r²SCAN+rVV10 run on triclinic C28H18N4O8Zn2 (P-1) finished: second-order elastic constant C11 = 56.4 GPa, second-order elastic constant C12 = 21.4 GPa, second-order elastic constant C13 = 31.1 GPa, second-order elastic constant C22 = 24.8 GPa, second-order elastic constant C23 = 18.6 GPa, second-order elastic constant C33 = 26.3 GPa
r²SCAN+U run on monoclinic barium iron titanium oxide Ba2Fe2Ti4O13 (C2/m) finished: second-order elastic constant C44 = 81.4 GPa, second-order elastic constant C55 = 53.4 GPa, second-order elastic constant C66 = 82.5 GPa, second-order elastic constant C15 = 1.8 GPa, second-order elastic constant C25 = 6.8 GPa, second-order elastic constant C35 = 10.2 GPa
r2SCAN meta-GGA run on BaGa2B2O7 (Cmcm) finished: second-order elastic constant C11 = 142 GPa, second-order elastic constant C12 = 89.1 GPa, second-order elastic constant C13 = 44.5 GPa, second-order elastic constant C22 = 201 GPa, second-order elastic constant C23 = 48.7 GPa, second-order elastic constant C33 = 126 GPa
r2SCAN meta-GGA run on Y2ZrRh2 (Immm) finished: second-order elastic constant C11 = 135 GPa, second-order elastic constant C12 = 132 GPa, second-order elastic constant C13 = 74.3 GPa, second-order elastic constant C22 = 149 GPa, second-order elastic constant C23 = 58.0 GPa, second-order elastic constant C33 = 130 GPa